Calculated properties

| Crystal | Space group | Case | Theory | Remark | Result | observed |
|---|---|---|---|---|---|---|
| Sr3In5 | Cmcm | (100) surface, ending in Sr3In5 over Sr3In5 | r2SCAN | - | outward shift δz of outer Sr atoms with respect to mid-slab 0.03 Å | - |
| RaI2Br2 | P1, triclinic | - | r2SCAN | - | theoretical density 5.135 g/cm3; mean nearest-neighbour (NN) spacing 3.013 Å; length of lattice vector a 5.565 Å; b lattice parameter 8.689 Å; unit-cell edge length c 9.048 Å; mean I NN distance 3.021 Å | - |
| ZrGe2 | Cmcm | - | r2SCAN | - | mean α_L (100 K) 6.6 ppm/K; mean α_L (200 K) 9.4 ppm/K; mean α_L (300 K) 10.1 ppm/K; mean α_L (400 K) 10.4 ppm/K; mean α_L (500 K) 10.5 ppm/K; mean α_L (700 K) 10.7 ppm/K | - |
| HfZr2 | Pnma, orthorhombic | - | r2SCAN | - | average Hf Bader charge -0.53 e; average Zr Bader charge 0.27 e | - |
| MgTaSn | P4/nmm, tetragonal | - | r2SCAN | - | ε_2^inter(3 eV) 17; ε_2^inter(5 eV) 11 | - |
| ordered HgS0.5Se0.5 | P3m1, trigonal | - | Stillinger-Weber (force field) | - | incompressibility 59 GPa | - |
| N | P63/mmc, hexagonal | at 0.5 GPa | MACE-MPA-0+D3(BJ) (machine-learned potential) | - | lowest zone-centre optic mode frequency (negative when imaginary) -70.62 cm⁻¹ | - |
| V5Ni | Cmmm, orthorhombic | - | N12 | - | mean density of states in a window of roughly ±0.2 eV centred on E_F 1.286 states/eV per atom | - |
| CoNi2Si3 | P4/mmm, tetragonal | - | r2SCAN | - | incompressibility 218 GPa | - |
| Cs6TlGaSb4 | Cm, monoclinic | - | r2SCAN | - | cell volume per atom 50.8 Å^3/atom | - |
| InAl2Sb3 | P63mc, hexagonal | - | r2SCAN | - | clamped-ion permittivity ε_∞ computed with the r2SCAN functional 11.24 | - |
| LaAu3O6 | P-3m1, trigonal | - | r2SCAN | - | cell volume per atom 15.3 Å^3/atom | - |
| beta-Y2Si2O7 | C2/m | - | r2SCAN shifted to the HSE06 gap | - | n_∞ 1.71; high-frequency dielectric constant 2.91; refractive index n (λ = 589 nm) 1.72; static electronic birefringence 0.051; Δn(589 nm) 0.053; Abbe number 64 | Y2Si2O7 (phase not stated): refractive index 1.744 (at 589 nm, greatest principal value) |
| Rh3SnBi2 | Cmcm, orthorhombic | - | r2SCAN | - | rhodium 4d occupation number per atom 8.5; occupied Rh 4d band centre relative to E_F -2.44 eV; tin 5s occupation number per atom 1.4; occupied Sn 5s band centre relative to E_F -7.83 eV; tin 5p occupation number per atom 2.4; occupied Sn 5p band centre relative to E_F -3.34 eV | - |
| Ba6SnSiO2 | P4/mmm, tetragonal | - | B1WC | - | calculated energy gap 0.00 eV | - |
| KTaO3/YLu0.5Sc0.5O3 on a (001) KTaO3 substrate | - | - | a dielectric-dependent hybrid + spin-orbit coupling | this method failed a lab check: barrier for electrons | conduction band offset E_c(YLu0.5Sc0.5O3) − E_c(KTaO3) 3.234 eV | - |